First-principles data

1. K₂CoSe₂ [Ibam, No. 72]: MACE-MPA-0 (machine-learned potential) (remark: not the ground state) unit cell volume 591.4 Å³, number of atoms in the cell 20
2. InAlSb2 [P3m1]: PBEsol unit cell volume (4 atoms) 127.4 Å³
3. C₆H₈N₁₀O₁₀ [P1̄, No. 2]: r²SCAN+rVV10 unit cell volume 328.4 Å³, number of atoms in the cell 34
4. Si₈C₇Ge [P3m1, No. 156]: LDA unit cell volume 185.8 Å³, number of atoms in the cell 16
5. FeGa₄In [I4/mcm, No. 140]: PET-OMat-S (machine-learned potential) unit cell volume 425.5 Å³, number of atoms in the cell 24
6. MnPd₂Pb [Fm3̄m, No. 225]: PET-OMat-S (machine-learned potential) unit cell volume 282.0 Å³, number of atoms in the cell 16, volume per atom 17.62 Å³
7. Sr3Hf2NbO9 [P4/mmm]: PBEsol unit cell volume 203.0 Å³, number of formula units Z 1
8. LiBePS4 [P-42c]: r²SCAN+rVV10 unit cell volume (Z = 2) 284.1 Å³, volume per atom 20.29 Å³
9. Mg8Ag6AlGa [I4/mmm]: SevenNet-l3i5 (machine-learned potential) unit cell volume 600.5 Å³, number of formula units Z 2
10. Pd₂Ga₃ [P3̄m1, No. 164]: LAK unit cell volume (Z = 1) 85.98 Å³, volume per atom 17.20 Å³
11. Yb₂Si₅N₈ [Cc, No. 9]: r2SCAN unit cell volume 720.0 Å³, number of atoms in the cell 60
12. Cu(CO)(HSO₄) [P2₁/c, No. 14]: r²SCAN+rVV10 unit cell volume 453.6 Å³, number of formula units Z 4
13. NaPSe2 [R3m]: WC unit cell volume (hexagonal axes) 257.2 Å³, number of formula units Z 3
14. Ti₄NbN₄ [I4/m, No. 87]: r2SCAN unit cell volume 191.8 Å³, number of atoms in the cell 18
15. Bi₁₆Zr₇SnO₄₀ [Cm, No. 8]: r²SCANh unit cell volume (128 atoms) 1700 Å³
16. Sb₄S₃ [R3̄m, No. 166]: r²SCAN+rVV10 unit cell volume (hexagonal axes) 554.9 Å³, number of atoms in the cell 21
17. antifluorite beryllium carbide: r²SCAN+rVV10 unit cell volume (12 atoms) 80.52 Å³, volume per atom 6.710 Å³
18. Mo₂Al₃ [I4/mmm, No. 139]: HSE06 unit cell volume 152.2 Å³, number of formula units Z 2
19. NiAgCu₂ [P2, No. 3]: MACE-MPA-0 (machine-learned potential) unit cell volume 106.4 Å³, number of formula units Z 2
20. BiAlO₃ [R3m, No. 160]: PBE unit cell volume (hexagonal axes) 173.5 Å³, number of formula units Z 3
21. ZrV₂N [P4/nmm, No. 129]: r2SCAN unit cell volume (8 atoms) 104.4 Å³
22. Ru₄Ta₃NbC₆ [P1, No. 1]: HSE06 unit cell volume (14 atoms) 162.9 Å³
23. CsGaSnTe₄ [I222, No. 23]: r2SCAN unit cell volume 618.8 Å³, number of formula units Z 2
24. In₂CuMnS₄ [Pmm2, No. 25]: PBEsol unit cell volume (Z = 1) 175.4 Å³, volume per atom 21.92 Å³